Within r2SCAN+U, weberite-type Ag2MgCrF7 is found to have an elastic constant (C44) of 33.6 GPa, an elastic constant (C55) of 28.7 GPa and an elastic constant (C66) of 27.8 GPa.
KOsF6 (R-3) was studied in r2SCAN meta-GGA, where its elastic constant (C11) equals 41.0 GPa, its elastic constant (C12) equals 14.4 GPa, its elastic constant (C13) equals 8.3 GPa, its elastic constant (C33) equals 40.6 GPa, its elastic constant (C44) equals 8.7 GPa and its elastic constant (C14) equals 1.5 GPa.
Within r2SCAN meta-GGA, intermetallic Sc3Pt2Ga4 (C2/m) is found to have an elastic constant (C44) of 59.8 GPa, an elastic constant (C55) of 84.1 GPa, an elastic constant (C66) of 67.4 GPa, an elastic constant (C15) of -14.9 GPa, an elastic constant (C25) of -26.9 GPa and an elastic constant (C35) of -8.7 GPa.
Within r2SCAN+rVV10, MgCdTe2 (Cm) is found to have an elastic constant (C46) of 4.2 GPa.
Sr3As2O (Pbam) was studied in r2SCAN+rVV10, where its elastic constant (C11) equals 76.8 GPa, its elastic constant (C12) equals 23.1 GPa, its elastic constant (C13) equals 36.9 GPa, its elastic constant (C22) equals 69.5 GPa, its elastic constant (C23) equals 34.2 GPa and its elastic constant (C33) equals 125 GPa.
Within r2SCAN meta-GGA, Sr2P2S6 (P21/c) is found to have an elastic constant (C44) of 24.7 GPa, an elastic constant (C55) of 21.9 GPa, an elastic constant (C66) of 17.3 GPa, an elastic constant (C15) of -2.1 GPa, an elastic constant (C25) of -0.2 GPa and an elastic constant (C35) of -0.8 GPa.
intermetallic YMg8Zn4 (I4/mmm) was studied in r2SCAN meta-GGA, where its elastic constant (C11) equals 120 GPa, its elastic constant (C12) equals 16.5 GPa, its elastic constant (C13) equals 26.8 GPa, its elastic constant (C33) equals 103 GPa, its elastic constant (C44) equals 38.3 GPa and its elastic constant (C66) equals 40.6 GPa.
intermetallic Co2FeAl (P4/mmm) was studied in r2SCAN meta-GGA, where its elastic constant (C11) equals 383 GPa, its elastic constant (C12) equals 71.2 GPa, its elastic constant (C13) equals 152 GPa, its elastic constant (C33) equals 305 GPa, its elastic constant (C44) equals 167 GPa and its elastic constant (C66) equals 78.7 GPa.
intermetallic LaYMg2Ni8 (R3m) was studied in r2SCAN meta-GGA, where its elastic constant (C11) equals 205 GPa, its elastic constant (C12) equals 89.3 GPa, its elastic constant (C13) equals 83.4 GPa, its elastic constant (C33) equals 205 GPa, its elastic constant (C44) equals 50.9 GPa and its elastic constant (C14) equals -9.6 GPa.
Within r2SCAN meta-GGA, ordered Sr0.5Ca0.5Mg (Fm-3m) is found to have an elastic constant (C11) of 31.0 GPa, an elastic constant (C12) of 19.6 GPa and an elastic constant (C44) of 23.4 GPa.
Within r2SCAN+rVV10, Zr3Se2 (I4/mmm) is found to have an elastic constant (C11) of 190 GPa, an elastic constant (C12) of 106 GPa, an elastic constant (C13) of 36.8 GPa, an elastic constant (C33) of 57.6 GPa, an elastic constant (C44) of 44.1 GPa and an elastic constant (C66) of 121 GPa.
K4Na2TeO6 (P21/c) was studied in r2SCAN meta-GGA, where its elastic constant (C11) equals 91.9 GPa, its elastic constant (C12) equals 33.3 GPa, its elastic constant (C13) equals 36.8 GPa, its elastic constant (C22) equals 69.6 GPa, its elastic constant (C23) equals 44.9 GPa and its elastic constant (C33) equals 118 GPa.
Ag2Ga2SeS3 (C2) was studied in r2SCAN meta-GGA, where its elastic constant (C11) equals 88.7 GPa, its elastic constant (C12) equals 55.8 GPa, its elastic constant (C13) equals 49.7 GPa, its elastic constant (C22) equals 82.6 GPa, its elastic constant (C23) equals 57.1 GPa and its elastic constant (C33) equals 93.3 GPa.
Within r2SCAN meta-GGA, intermetallic Cu4Al3 (R-3) is found to have an elastic constant (C15) of 40.2 GPa.